We ran r2SCAN meta-GGA on β-Y2Si2O7 (C2/m) and found that its B0 is 149 GPa. In experiments on Y2Si2O7 (γ, P21/c), the bulk modulus is 112 GPa (ceramic).
When hexagonal lanthanum manganese gallium sulfide (La3MnGaS7) (P6_3) is calculated with r2SCAN meta-GGA, the 298 K rms displacement ⟨u_c²⟩^(1/2) of sulfur atoms is 0.098 Å and the rms vibrational amplitude of sulfur in a direction perpendicular to c at 298 K is 0.093 Å.
When tetragonal cobalt iridium nickel silicide (Co3Ir3Ni2Si4) (I-42m) is calculated with r2SCAN meta-GGA, the E_form is -0.32 eV/atom.
We ran r2SCAN meta-GGA on orthorhombic Sc-Cu-Zn compound Sc3CuZn (Cmcm) and found that its Sc-3d N(EF) per eV per Sc atom is 0.77, its Cu-3d N(EF) per eV per Cu atom is 0.11 and its Zn-3d N(EF) per eV per Zn atom is 0.011.